* orthorhombic As1 Co1 Rh1 in #62: r2SCAN, harmonic, at constant volume molar heat capacity at constant volume at 298 K (harmonic, r²SCAN) 69.9 J/(mol K)
* hexagonal magnesium telluride (MgTe) in #194, element: Te: r2SCAN+rVV10, harmonic, at constant volume molar heat capacity at constant volume at 298 K (harmonic, r²SCAN) 47.8 J/(mol K)
* tetragonal Hf1 Si1 V1 in #129: r2SCAN, harmonic, at constant volume molar heat capacity at constant volume at 298 K (harmonic, r²SCAN) 65.7 J/(mol K)
* Li2Tl in Cmcm: r2SCAN, harmonic, at constant volume molar heat capacity at constant volume at 298 K (harmonic, r²SCAN) 68.1 J/(mol K)
* orthorhombic O1 Pd1 Y3 in #63: r2SCAN, harmonic, at constant volume molar heat capacity at constant volume at 298 K (harmonic, r²SCAN) 118.5 J/(mol K)
* orthorhombic Ba1 Cd2 O3 in #59: r2SCAN+rVV10, harmonic, at constant volume molar heat capacity at constant volume at 298 K (harmonic, r²SCAN) 132.6 J/(mol K)
* CaCu2O4 in I41/a: r2SCAN, harmonic, at constant volume molar heat capacity at constant volume at 298 K (harmonic, r²SCAN) 130.9 J/(mol K)
* tetragonal Al2 Mo1 O6 in #136: r2SCAN, harmonic, at constant volume molar heat capacity at constant volume at 298 K (harmonic, r²SCAN) 153.9 J/(mol K)
* cubic Al2 O1 Ti3 in #213: r2SCAN, harmonic, at constant volume molar heat capacity at constant volume at 298 K (harmonic, r²SCAN) 125.4 J/(mol K)
* orthorhombic dicobalt phosphide (Co2P) in #62: r2SCAN, harmonic, at constant volume molar heat capacity at constant volume at 298 K (harmonic, r²SCAN) 64.5 J/(mol K) [lab value: heat capacity = 64.8 J/(mol K) (298 K)]
* Co3Mn10N13 in R3m: r2SCAN, harmonic, at constant volume molar heat capacity at constant volume at 298 K (harmonic, r²SCAN) 517 J/(mol K)
* Ti2SiC MAX phase: r2SCAN, harmonic, at constant volume molar heat capacity at constant volume at 298 K (harmonic, r²SCAN) 76.8 J/(mol K)
* tetragonal Co4 Ga2 Sc9 Si1 in #123: r2SCAN, harmonic, at constant volume molar heat capacity at constant volume at 298 K (harmonic, r²SCAN) 373 J/(mol K)
* orthorhombic Nb2 Ni1 Si2 in #71: r2SCAN, harmonic, at constant volume molar heat capacity at constant volume at 298 K (harmonic, r²SCAN) 107.0 J/(mol K)
* rhombohedral Pb1 S1 Sc2 in #166: r2SCAN, harmonic, at constant volume molar heat capacity at constant volume at 298 K (harmonic, r²SCAN) 91.6 J/(mol K)
* NaBa2Cu3S5 in C2/m: r2SCAN, harmonic, at constant volume molar heat capacity at constant volume at 298 K (harmonic, r²SCAN) 258 J/(mol K)
* triclinic Ag1 F12 Na6 in #2: r2SCAN, harmonic, at constant volume molar heat capacity at constant volume at 298 K (harmonic, r²SCAN) 424 J/(mol K)
* trigonal Ca1 H18 Ru3 Sr5 in #156: r2SCAN, harmonic, at constant volume molar heat capacity at constant volume at 298 K (harmonic, r²SCAN) 332 J/(mol K)
* tetragonal Ag2 Si1 Te4 Zn1 in #82: r2SCAN+rVV10, harmonic, at constant volume molar heat capacity at constant volume at 298 K (harmonic, r²SCAN) 190.4 J/(mol K)
* orthorhombic O8 Pt2 Sn1 Zn2 in #58: r2SCAN, harmonic, at constant volume molar heat capacity at constant volume at 298 K (harmonic, r²SCAN) 240 J/(mol K)
* rhombohedral C2 Mo2 O2 W1 in #166: r2SCAN+rVV10, harmonic, at constant volume molar heat capacity at constant volume at 298 K (harmonic, r²SCAN) 119.7 J/(mol K)
* trigonal K1 Pt2 Se3 in #164: r2SCAN, harmonic, at constant volume molar heat capacity at constant volume at 298 K (harmonic, r²SCAN) 142.8 J/(mol K)
* B3AsSe2 in R3m: r2SCAN+rVV10, harmonic, at constant volume molar heat capacity at constant volume at 298 K (harmonic, r²SCAN) 105.6 J/(mol K)
* monoclinic Ag3 Pd6 Te1 in #11: r2SCAN, harmonic, at constant volume molar heat capacity at constant volume at 298 K (harmonic, r²SCAN) 242 J/(mol K)